When Fe3Ir (P4/mmm, tetragonal) is calculated with DFT (PBEsol), the elastic stiffness constant C12 is 91.57 GPa, the elastic stiffness constant C13 is 188.1 GPa, the elastic stiffness constant C33 is 301.4 GPa, the elastic stiffness constant C44 is 143.5 GPa, the maximum local spin moment is 2.671 μ_B and the VRH Poisson's ratio is 0.304.